DFT results

Within r²SCAN+rVV10, C10H6CaN4O4 [I41/amd] (remark: without LO-TO splitting) is found to have a highest zone-center phonon frequency of 3194 cm-1.
Within r²SCAN+U, SrMoSiO5 [C2/c] is found to have an elastic constant (C44) of 25.9 GPa, an elastic constant (C55) of 91.9 GPa, an elastic constant (C66) of 50.8 GPa, an elastic constant (C15) of 47.6 GPa, an elastic constant (C25) of 12.7 GPa and an elastic constant (C35) of -31.0 GPa.